Simulation summary

[r²SCAN] La2IrAgAl in P21/m: lanthanum 5d occupation number per atom = 2.2, centroid of the occupied La 5d PDOS (E_F = 0) = -2.23 eV, lanthanum 4f occupation number per atom = 0.2, centroid of the occupied La 4f PDOS (E_F = 0) = -1.93 eV, iridium 5d occupation number per atom = 8.0, centroid of the occupied Ir 5d PDOS (E_F = 0) = -2.72 eV
[r²SCAN] tetragonal RhPuAsH in No. 129: plutonium 6d occupation number per atom = 2.3, plutonium 5f occupation number per atom = 5.4, centroid of the occupied Pu 5f PDOS (E_F = 0) = -0.97 eV, rhodium 4d occupation number per atom = 8.2, centroid of the occupied Rh 4d PDOS (E_F = 0) = -3.14 eV, arsenic 4s occupation number per atom = 1.4
[r²SCAN] monoclinic SnZnLi2S4 in No. 7: zinc 3d occupation number per atom = 10, occupied Zn 3d band centre relative to the VBM = -5.63 eV, tin 5s occupation number per atom = 1.1, occupied Sn 5s band centre relative to the VBM = -7.93 eV, tin 5p occupation number per atom = 2.0, sulfur 3p occupation number per atom = 5.0
[r²SCAN] ScRhIn4Ga in P4/mmm: scandium 3d occupation number per atom = 2.0, centroid of the occupied Sc 3d PDOS (E_F = 0) = -1.94 eV, rhodium 4d occupation number per atom = 8.5, centroid of the occupied Rh 4d PDOS (E_F = 0) = -2.67 eV, indium 5s occupation number per atom = 1.1, centroid of the occupied In 5s PDOS (E_F = 0) = -6.09 eV